Simulation summary

Compound	Symmetry	Theory	Remark	Result
Mn2HgK3Cl9	P-3m1, No. 164	r²SCAN+U+rVV10	-	volume of the unit cell 391.6 Å³; number of formula units Z 1; volume per atom 26.11 Å³
Ga3Sr3N5	P-1, No. 2	r²SCAN	-	volume of the unit cell 337.0 Å³; number of atoms in the cell 22
Zr5BrCl3	P3m1	r²SCAN	-	volume of the conventional unit cell 215.5 Å³; number of atoms in the cell 9; volume per atom 23.95 Å³
Al2PdTi3	R-3m, No. 166	r²SCAN	-	cell volume (hexagonal axes) 1179 Å³; number of formula units Z 12
ZrAgSn	P-62m	r²SCAN	-	volume of the conventional unit cell (Z = 3) 186.4 Å³; volume per atom 20.71 Å³
C14 MoBe2	P6_3/mmc, No. 194	HSE	-	volume of the conventional unit cell 122.7 Å³; number of formula units Z 4; volume per atom 10.22 Å³
Co3TmB2	P6/mmm, No. 191	GGA-PBE	-	unit-cell volume (Z = 1) 64.14 Å³; volume per atom 10.69 Å³
Au2P3	C2/m, No. 12	PET-OMat-S (machine-learned potential)	-	unit cell volume (20 atoms) 387.2 Å³; volume per atom 19.36 Å³
Cr2NiSe4	Fd-3m, No. 227	GGA-PBE	doubtful	volume of the conventional unit cell 1092 Å³; number of atoms in the cell 56
Ru2BaGeAs	I4mm, No. 107	PET-OMat-S (machine-learned potential)	-	unit-cell volume 218.6 Å³; number of atoms in the cell 10
LaNiGa2	Cmmm	r²SCAN	-	unit cell volume 315.8 Å³; number of formula units Z 4
2H-AlN	-	LDA	-	unit cell volume 41.09 Å³; number of atoms in the cell 4